Q: What does r2SCAN+rVV10 give for monoclinic Ag2Br6GeK2 (space group C2/m)?
A: The mean electron mass is 0.50 m_e.